GaP ((111) plane strained biaxially by -1%) was studied in PBE+D4, where its mean electronic relative permittivity equals 10.23 and its long-wavelength refractive index (mean over directions) equals 3.199. Experimentally, unstrained GaP (F-43m) has a refractive index of 3.45 (at 560 nm). Experimentally, unstrained GaP (zincblende, F-43m) has an electronic permittivity of 9.11 (300 K, derived from refractive index data).

Within PBE, rutile TiO2 in P42/mnm is found to have a mean electronic relative permittivity of 7.927 and a long-wavelength refractive index (mean over directions) of 2.815. Experimentally, it has an electronic permittivity of 7 (rutile) and a refractive index of 2.58 (rutile, single crystal, at 633 nm).

Within PBE, AsMg2RbSe in I-4m2, No. 119 (remark: doubtful) is found to have a mean electronic relative permittivity of 6.179 and a long-wavelength refractive index (mean over directions) of 2.486.

O4SiZr in P2, No. 3 was studied in PBEsol, where its mean electronic relative permittivity equals 2.909 and its long-wavelength refractive index (mean over directions) equals 1.706. In the lab, O4SiZr (phase not stated) shows an electronic permittivity of 3.8 (from refractive index squared). In the lab, O4SiZr (zircon) shows a refractive index of 1.923 (at 589 nm, 293 K, birefringent crystal).

C2SiTi in P3m1, No. 156 (+1.5% (0001) biaxial strain, out-of-plane dimension fixed) was studied in PBEsol (remark: doubtful), where its mean electronic relative permittivity equals 13.79.

HI3Na4 in Pm-3m, No. 221 was studied in PBE, where its mean electronic relative permittivity equals 3.310, its long-wavelength refractive index (mean over directions) equals 1.819 and its birefringence (extraordinary less ordinary index) equals 0.000.

ordered Mg0.5Hg0.5S in P-4m2, No. 115 was studied in PBEsol (remark: doubtful), where its mean electronic relative permittivity equals 6.539 and its long-wavelength refractive index (mean over directions) equals 2.557.

Within PBEsol, K2TaNbO6 in Fm-3m is found to have a mean electronic relative permittivity of 6.003, a long-wavelength refractive index (mean over directions) of 2.450 and a birefringence (extraordinary less ordinary index) of 0.000. When KTa0.5Nb0.5O3 (alloy) is measured, the refractive index is 2.275 (film, at 488 nm).

defect chalcopyrite Ga2HgSe4 was studied in PBE (remark: doubtful), where its mean electronic relative permittivity equals 8.663 and its long-wavelength refractive index (mean over directions) equals 2.943.

Within r2SCAN+D4, orthorhombic perovskite F3MgNa ((001) plane strained biaxially by +2.25%) is found to have a mean electronic relative permittivity of 1.895 and a long-wavelength refractive index (mean over directions) of 1.377. Experimentally, unstrained F3MgNa (neighborite, Pnma) has a refractive index of 1.364 (at 589 nm, mean index).

ordered Na0.75Li0.25Br in Pm-3m, No. 221 was studied in PBE, where its mean electronic relative permittivity equals 2.935, its long-wavelength refractive index (mean over directions) equals 1.713 and its birefringence (extraordinary less ordinary index) equals 0.000.

Within PBE, ordered Na1.75Li0.25O in P-43m, No. 215 is found to have a mean electronic relative permittivity of 3.192, a long-wavelength refractive index (mean over directions) of 1.786 and a birefringence (extraordinary less ordinary index) of 0.000.

Within PBEsol, Ba2CaMoO6 in Fm-3m, No. 225 is found to have a mean electronic relative permittivity of 4.894, a long-wavelength refractive index (mean over directions) of 2.212 and a birefringence (extraordinary less ordinary index) of 0.000.

O3SrTi in R3m, No. 160 was studied in PBEsol, where its mean electronic relative permittivity equals 6.233, its long-wavelength refractive index (mean over directions) equals 2.497 and its birefringence (extraordinary less ordinary index) equals -0.019. Experimentally, O3SrTi (Pm-3m) has an electronic permittivity of 6.1 (refractive index squared) and a refractive index of 2.41 (visible light). Experimentally, O3SrTi (phase not stated) has a size of the birefringence of 0.0024 (single crystal, fully 18O-substituted, approximate low-temperature maximum, under 1.40 kV/cm along [110], rotating analyzer).

Within PBEsol, rock-salt SrS in Fm-3m is found to have a mean electronic relative permittivity of 4.848, a mean lattice thermal conductivity at 300 K of 12.75 W/(m K), a mean lattice thermal conductivity at 300 K with a single isotope of each element of 12.86 W/(m K), a long-wavelength refractive index (mean over directions) of 2.202 and a birefringence (extraordinary less ordinary index) of 0.000. As measured, it has an electronic permittivity of 4.36 (rock-salt) and a refractive index of 2.107 (at 589 nm, 298 K).

C6Si5Ti in P3m1, No. 156 was studied in PBE (remark: doubtful), where its mean electronic relative permittivity equals 9.233 and its long-wavelength refractive index (mean over directions) equals 3.039.

InBN2 in P-4m2 was studied in PBEsol (remark: doubtful), where its mean electronic relative permittivity equals 8.361 and its long-wavelength refractive index (mean over directions) equals 2.892.

ZnSiN2 in R3m was studied in PBE+D3(BJ) (remark: doubtful), where its mean electronic relative permittivity equals 6.064 and its long-wavelength refractive index (mean over directions) equals 2.463. When ZnSiN2 (Pna21) is measured, the refractive index is 2.179 (film, at 676.4 nm, in the basal plane, TE min guided mode, assumed to be n_x).

Within PBE+D3(BJ), AsIMg2 in R3m, No. 160 (remark: doubtful) is found to have a mean electronic relative permittivity of 6.228 and a long-wavelength refractive index (mean over directions) of 2.496.

Al3Ba2H3Si3Sr in R3, No. 146 was studied in PBEsol (remark: doubtful), where its mean electronic relative permittivity equals 14.83 and its long-wavelength refractive index (mean over directions) equals 3.850.

Cd3F8Pb in Pm-3m, No. 221 was studied in PBE, where its mean electronic relative permittivity equals 3.066, its long-wavelength refractive index (mean over directions) equals 1.751 and its birefringence (extraordinary less ordinary index) equals 0.000.

Within PBEsol, CdNa2O4Si in Pmm2, No. 25 (remark: doubtful) is found to have a mean electronic relative permittivity of 4.086 and a long-wavelength refractive index (mean over directions) of 2.021.

B2GaN2P in I-4m2, No. 119 was studied in PBEsol (remark: doubtful), where its mean electronic relative permittivity equals 7.635 and its long-wavelength refractive index (mean over directions) equals 2.763.

C5Hf2Si3 in P3m1, No. 156 (+3% (11-20) biaxial strain, out-of-plane dimension fixed) was studied in PBEsol (remark: doubtful), where its mean electronic relative permittivity equals 11.01 and its long-wavelength refractive index (mean over directions) equals 3.319.